* W$_{2}$Mo$_{7}$Se$_{5}$S$_{61}$ in #1: HSE06+D3 unit cell volume 1778 Å³, number of formula units Z 1
* Na$_{2}$SeS in #186: r2SCAN meta-GGA unit cell volume 188.6 Å³, number of atoms in the cell 8